DFT results

CsLiCo2Si4O10F2 (space group C2/m, #12) by r2SCAN+U+rVV10 -> unit cell volume 496.4 Å³, number of formula units Z 2, volume per atom 12.41 Å³
Mo4Mn5CrCo2 (space group C2/m, #12) by r2SCAN -> unit cell volume 290.4 Å³, number of formula units Z 2, volume per atom 12.10 Å³
Cu3O4 (space group C2/c, #15) by r2SCAN+U+rVV10 -> unit cell volume 297.4 Å³, number of atoms in the cell 28, volume per atom 10.62 Å³
Si7C (space group P-43m, #215) by Tersoff (force field) -> unit cell volume (8 atoms) 135.7 Å³, volume per atom 16.96 Å³
osmium diselenide (space group Pnnm, #58) by PBE -> unit cell volume 117.7 Å³, number of atoms in the cell 6
PbGe9 (space group Imm2, #44) by r2SCAN -> unit cell volume (Z = 2) 488.4 Å³, volume per atom 24.42 Å³
cubic cobalt(II,III) oxide by PBE -> unit cell volume (56 atoms) 530.3 Å³, volume per atom 9.469 Å³
Sc2B3C (space group Imm2, #44) by r2SCAN -> unit cell volume (12 atoms) 113.4 Å³
cubic strontium zirconate (space group Pm-3m, #221) by PBEsol -> unit cell volume 70.46 Å³, number of atoms in the cell 5, volume per atom 14.09 Å³
CdPd3O4 (space group Pm-3n, #223) by r2SCAN -> unit cell volume 191.0 Å³, number of atoms in the cell 16
LuFe4P2 (space group P42/mnm, #136) by r2SCAN -> unit cell volume (Z = 2) 188.6 Å³
SrIrNiP2 (space group I-4m2, #119) by MACE-MPA-0 (machine-learned potential) -> unit cell volume 182.4 Å³, number of atoms in the cell 10